{"formula": "intermetallic Zr2Zn3In", "sg": "Fmmm", "xc": "r2SCAN meta-GGA", "electron occupation of the 4d subshell per zirconium atom": 3.5, "centroid of the occupied Zr 4d PDOS (E_F = 0) [eV]": -1.71, "electron occupation of the 3d subshell per zinc atom": 9.9, "centroid of the occupied Zn 3d PDOS (E_F = 0) [eV]": -7.30, "electron occupation of the 5s subshell per indium atom": 1.3, "centroid of the occupied In 5s PDOS (E_F = 0) [eV]": -6.37}
{"formula": "intermetallic Li9Al4Sn5", "sg": "P-3m1", "xc": "r2SCAN meta-GGA", "electron occupation of the 3p subshell per aluminum atom": 2.3, "centroid of the occupied Al 3p PDOS (E_F = 0) [eV]": -3.81, "electron occupation of the 5s subshell per tin atom": 1.4, "centroid of the occupied Sn 5s PDOS (E_F = 0) [eV]": -7.62, "electron occupation of the 5p subshell per tin atom": 3.3, "centroid of the occupied Sn 5p PDOS (E_F = 0) [eV]": -2.94}
{"formula": "sodium calcium copper fluoride (NaCaCuF6)", "sg": "P-31c", "xc": "r2SCAN meta-GGA", "electron occupation of the 3d subshell per copper atom": 8.7, "VBM-referenced center of mass of the occupied Cu 3d partial DOS [eV]": -3.03, "electron occupation of the 2p subshell per fluorine atom": 5.7, "VBM-referenced center of mass of the occupied F 2p partial DOS [eV]": -1.70}
{"formula": "4H-copper", "sg": "P63/mmc", "xc": "r2SCAN meta-GGA", "electron occupation of the 3d subshell per copper atom": 9.8, "centroid of the occupied Cu 3d PDOS (E_F = 0) [eV]": -3.02}
{"formula": "Ca3Zn7Ga4", "sg": "C2/m", "xc": "r2SCAN meta-GGA", "electron occupation of the 3d subshell per zinc atom": 10, "centroid of the occupied Zn 3d PDOS (E_F = 0) [eV]": -7.53, "electron occupation of the 4s subshell per gallium atom": 1.6, "centroid of the occupied Ga 4s PDOS (E_F = 0) [eV]": -6.36, "electron occupation of the 4p subshell per gallium atom": 3.4, "centroid of the occupied Ga 4p PDOS (E_F = 0) [eV]": -2.48}
{"formula": "C15H12ClN3O4", "sg": "Cc", "xc": "r2SCAN+rVV10", "electron occupation of the 2p subshell per nitrogen atom": 2.9, "VBM-referenced center of mass of the occupied N 2p partial DOS [eV]": -5.94, "electron occupation of the 3p subshell per chlorine atom": 5.0, "VBM-referenced center of mass of the occupied Cl 3p partial DOS [eV]": -3.55}
{"formula": "barium palladium niobium oxide (Ba2PdNbO6)", "sg": "Fm-3m", "xc": "r2SCAN meta-GGA", "electron occupation of the 2p subshell per oxygen atom": 5.0, "centroid of the occupied O 2p PDOS (E_F = 0) [eV]": -3.57}
{"formula": "Al2SiO", "sg": "I-42d", "xc": "r2SCAN meta-GGA", "electron occupation of the 3p subshell per aluminum atom": 1.4, "centroid of the occupied Al 3p PDOS (E_F = 0) [eV]": -4.95, "electron occupation of the 3p subshell per silicon atom": 3.2, "centroid of the occupied Si 3p PDOS (E_F = 0) [eV]": -2.63, "electron occupation of the 2p subshell per oxygen atom": 5.1, "centroid of the occupied O 2p PDOS (E_F = 0) [eV]": -7.44}
{"formula": "intermetallic Sc2Pt5Ga", "sg": "Pbam", "xc": "r2SCAN meta-GGA", "electron occupation of the 4p subshell per gallium atom": 2.5, "centroid of the occupied Ga 4p PDOS (E_F = 0) [eV]": -4.62}
{"formula": "C20H14N2O8", "sg": "P-1", "xc": "r2SCAN+rVV10", "electron occupation of the 2p subshell per carbon atom": 2.5, "VBM-referenced center of mass of the occupied C 2p partial DOS [eV]": -5.93, "electron occupation of the 1s subshell per hydrogen atom": 0.6, "VBM-referenced center of mass of the occupied H 1s partial DOS [eV]": -7.23, "electron occupation of the 2p subshell per oxygen atom": 4.7, "VBM-referenced center of mass of the occupied O 2p partial DOS [eV]": -4.55}
{"formula": "strontium lead platinum oxide (SrPb2PtO6)", "sg": "P21/c", "xc": "r2SCAN meta-GGA", "electron occupation of the 6s subshell per lead atom": 1.6, "centroid of the occupied Pb 6s PDOS (E_F = 0) [eV]": -6.84, "electron occupation of the 6p subshell per lead atom": 1.0, "centroid of the occupied Pb 6p PDOS (E_F = 0) [eV]": -3.92, "electron occupation of the 5d subshell per platinum atom": 7.4, "centroid of the occupied Pt 5d PDOS (E_F = 0) [eV]": -4.52}
{"formula": "silver magnesium bromide (Ag2MgBr4)", "sg": "I-42m", "xc": "r2SCAN+rVV10", "electron occupation of the 4d subshell per silver atom": 9.9, "VBM-referenced center of mass of the occupied Ag 4d partial DOS [eV]": -2.02, "electron occupation of the 4p subshell per bromine atom": 5.6, "VBM-referenced center of mass of the occupied Br 4p partial DOS [eV]": -2.40}